K3Mg3Mn2Zn7SbP8 (Cm) by DFT (r2SCAN) -> magnetic moment 0.0 μB/atom
CuZn2MnInO5 (R3m) by r2SCAN+U -> magnetic moment 0.0 μB/atom
WCoFe6 (Fmmm) by DFT (LDA) -> magnetic moment 0.0 μB/atom
rhombohedral Fr<sub>4</sub>OsO<sub>6</sub> (No. 167) by DFT (r2SCAN) -> magnetic moment 0.0 μB/atom
monoclinic Mo<sub>3</sub>O<sub>8</sub> (No. 13) by r2SCAN+U -> magnetic moment 0.0 μB/atom
cubic Sr<sub>2</sub>Ca<sub>6</sub>P (No. 225) by DFT (r2SCAN) -> magnetic moment 0.1 μB/atom
orthorhombic Pd<sub>7</sub>Se<sub>4</sub> (No. 18) by DFT (r2SCAN) -> magnetic moment 0.0 μB/atom
tetragonal BaCu<sub>2</sub>Bi<sub>2</sub> (No. 139) by r2SCAN+rVV10 -> magnetic moment 0.0 μB/atom
GdPt2In, (10-10) film, about 8 Å thick, with La for the outermost Gd by DFT-PBEsol -> magnetic moment 0.9 μB/atom
tetragonal MnCo<sub>2</sub>Sn (No. 123) by DFT (LDA) -> magnetic moment 1.2 μB/atom [experiment: MnCo2Sn (L2_1 Heusler, Fm-3m): saturation moment per atom = 1.25 μB (magnetic measurements)]
hexagonal Pd<sub>2</sub>Ge by MS2 -> magnetic moment 0.0 μB/atom
monoclinic Bi<sub>2</sub>MgVO<sub>6</sub> (No. 14) by r2SCAN+U -> magnetic moment 0.1 μB/atom
LiIrAl2 (Fm-3m) by DFT (r2SCAN) -> magnetic moment 0.0 μB/atom
orthorhombic magnesium chromate (No. 63) by r2SCAN+U -> magnetic moment 0.0 μB/atom
orthorhombic Co<sub>5</sub>Al<sub>7</sub> (No. 38), +4.5% [100]/[010] shear strain by HISS (remark: doubtful: the cells may be in different spin or electronic states, so their differences needn't come from the stated change) -> magnetic moment 0.5 μB/atom
orthorhombic CaPbMgSnTe<sub>4</sub> (No. 47) by r2SCAN+rVV10 -> magnetic moment 0.0 μB/atom